DFT results

According to DFT (r2SCAN), Pd6Si2B (P-62m) has a resistivity–mean free path product along the worst axis of 13.8 ×10⁻¹⁶ Ω m².
According to HSE06 + SOC, free carriers (electrons) in ordered PtSe0.25S0.75 (P-4m2, No. 115) has a thermoelectric power (TEP) at 900 K with doping of 1e+18 per cubic centimetre of -696 μV/K, a thermoelectric power (TEP) at 900 K with doping of 1e+19 per cubic centimetre of -499 μV/K, a thermoelectric power (TEP) at 900 K with doping of 1e+20 per cubic centimetre of -303 μV/K and a thermoelectric power (TEP) at 900 K with doping of 1e+21 per cubic centimetre of -124 μV/K.
At the r²SCAN+rVV10 with HSE06 band edges level, R-3m GeSb2Te4(0001) on R-3m Sr3V2O8(0001) shows a barrier height for holes going from GeSb2Te4 to Sr3V2O8 of 1.34 eV and a barrier height for electrons going from Sr3V2O8 to GeSb2Te4 of -3.66 eV.
At the r²SCAN+rVV10 level, a film of cubic RuAl(111) on cubic KI(100), fit 2 (remark: this method failed a lab check: work of separation) shows a work per unit area to separate the interface into two free surfaces of 0.757 J/m2.
At the DFT (r2SCAN) level, RBBF (R32, No. 155) (evaluated at temperature T = 300 K) shows a κL,a of 4.5 W/(m·K), a κL along b of 4.5 W/(m·K) and a c-axis lattice thermal conductivity of 1.3 W/(m·K).
According to r²SCAN+rVV10, Na3BaAs2 (Immm) has an atomic volume of 26.9 Å^3/atom.
At the hybrid DFT (HSE06) level, vanadium (V, which isn't a vacancy) on Si's site next to a vacancy of Si in 4H-SiC (P63mc) (remark: V_Si–v_Si(+1) can rearrange into a lower defect; V_Si–v_Si can rearrange into a lower defect; v_Si can rearrange into a lower defect) shows an Eb for Fermi energy at the valence band edge (isolated defects minus complex) of 0.02 eV.
According to r²SCAN+rVV10, HgIn4Se3 (Pmn21) has a Hg 5d projected DOS at the Fermi level (states/eV per Hg atom) of 0.001, an In 5s projected DOS at the Fermi level (states/eV per In atom) of 0.006, an In 5p projected DOS at the Fermi level (states/eV per In atom) of 0.010 and a Se 4p projected DOS at the Fermi level (states/eV per Se atom) of 0.011.
According to DFT (r2SCAN), MoZrGe (Pnma, No. 62) has a formation enthalpy of -0.65 eV/atom.
According to DFT (r2SCAN), Ba2YF8 (C2/m) has a plasma frequency ωp of 0.65 eV, a square root of the mean-square Fermi velocity of 0.56 ×10⁵ m/s, a ρ0 × λ of 77.6 ×10⁻¹⁶ Ω m², a ħω_p,min of 0.33 eV, an ωp,max of 0.98 eV and a ρ0λ along the best axis of 38.5 ×10⁻¹⁶ Ω m².
According to r²SCAN+rVV10 with HSE06 band edges, R-3m CuRhO2(10-11) on R3m MoS2(0001) has a barrier height for holes going from CuRhO2 to MoS2 of -0.409 eV and a barrier height for electrons going from MoS2 to CuRhO2 of 0.471 eV.
According to DFT (r2SCAN), Hf8Ti15OsO48 (P1) has a formation enthalpy of -3.34 eV/atom.
According to hybrid DFT (HSE06), UCdPb2O6 (P21/c, No. 14) has a calculated minimum direct band gap of 3.25 eV, a calculated E_gap with SO coupling of 2.99 eV and a calculated SOC-corrected minimum direct gap of 3.02 eV.
According to r²SCAN+rVV10, TlGeTe (R-3m, No. 166) has a formation enthalpy of -0.01 eV/atom.
According to DFT (r2SCAN), SnCuV2 (P4/mmm, No. 123) has an electric field gradient Vzz at V of -1.42 ×10²¹ V/m², a (Vxx − Vyy)/Vzz at the V site of 0.94, a V quadrupolar coupling magnitude of 1.79 MHz, a frequency of the uppermost V NQR line of 0.346 MHz, an electric field gradient Vzz at Cu of -4.98 ×10²¹ V/m² and a (Vxx − Vyy)/Vzz at the Cu site of 0.00.
At the DFT (r2SCAN) level, CaSr2Si2 (P4/mbm, No. 127) shows a formation enthalpy of -0.46 eV/atom.